## Rh2In3 (P-3m1), at 16 GPa
PBEsol+DMFT results
electronic heat capacity coefficient γ: 7.360 mJ/(mol K²)

## Ti5VRu6 (Immm)
r2SCAN results
energy above hull: 8 meV/atom
cohesive energy: 6.23 eV/atom
states at Fermi level: 0.32 per eV per atom
unenhanced Sommerfeld coefficient: 9.1 mJ/(mol K²)
density: 8.73 g/cm³